First-principles data

Compound	Space group	Functional	Volume of the unit cell [Å³]	Number of atoms in the cell
Xe	Im-3m	r²SCAN+D3(BJ)	125.4	2